Calculated properties

compound	symmetry	method	remark	result
Cr3Au5	Cmmm	PBEsol	not the ground state	unit cell volume 261.4 Å³; number of formula units Z 2
Sr4H4I3Br	P4mm	r²SCAN+rVV10	-	volume of the conventional unit cell (12 atoms) 297.1 Å³
(N2H4)(Se2Br2)2	P-1	r2SCAN	-	cell volume (14 atoms) 324.5 Å³; volume per atom 23.18 Å³
Al3PAs2	Cm	PBEsol	-	conventional cell volume 530.7 Å³; number of formula units Z 4
Mn4Cu2CdP4	Pmm2	r2SCAN	-	cell volume 191.1 Å³; number of formula units Z 1
ScLuBiAlO6	R3	PBE	-	cell volume V (hexagonal axes) 374.6 Å³; number of atoms in the cell 30
Nb3MoC4	I4/mmm	r2SCAN	-	cell volume V 176.3 Å³; number of formula units Z 2; volume per atom 11.02 Å³
BaAu	Cmcm	r2SCAN	-	unit-cell volume 269.7 Å³; number of formula units Z 4
FeF2·2H2O	C2/m	r²SCAN+U+rVV10	-	conventional cell volume (Z = 2) 153.2 Å³
Ge2BiGaTe5	P3m1	LDA	-	unit-cell volume 247.6 Å³; number of formula units Z 1; volume per atom 27.52 Å³
TlCuS	P4/nmm	r²SCAN+rVV10	-	volume of the conventional unit cell 122.8 Å³; number of atoms in the cell 6; volume per atom 20.47 Å³
vulcanite CuTe	Pmmn	r²SCAN+rVV10	-	cell volume V (4 atoms) 90.84 Å³; volume per atom 22.71 Å³
Hf5TiC6	P4/mmm	r2SCAN	-	conventional cell volume 145.8 Å³; number of formula units Z 1
La2CuSi3	Fmmm	r2SCAN	-	cell volume V (48 atoms) 1030 Å³
Mo2Cu3Ni3	P-6m2	EAM (force field)	-	volume of the conventional unit cell (8 atoms) 98.68 Å³
Mg2Sb2O7	C2/m	SevenNet-0 (machine-learned potential)	-	volume of the unit cell 314.0 Å³; number of formula units Z 2; volume per atom 14.27 Å³
La2CuSbSe5	Pnma	r²SCAN+rVV10	-	unit cell volume 899.6 Å³; number of atoms in the cell 36
RhReAs2Te2	P21	r²SCAN+rVV10	-	cell volume 485.8 Å³; number of formula units Z 4
HfNi2Be2	I4/mmm	r2SCAN	-	cell volume (10 atoms) 118.1 Å³
tetragonal silver indium diselenide	-	optB88-vdW	-	unit cell volume (Z = 4) 459.4 Å³
calcite-type gallium borate	R-3c	RPBE	-	unit cell volume (hexagonal axes, 30 atoms) 275.1 Å³
La4TeSe3At4	Cm	LDA	-	cell volume V 914.1 Å³; number of formula units Z 2
MnHf2O6	P42/mnm	PBE	-	cell volume 210.2 Å³; number of formula units Z 2
ZrNi2Cd3	P6/mmm	PET-OMat-S (machine-learned potential)	-	volume of the conventional unit cell (Z = 1) 109.2 Å³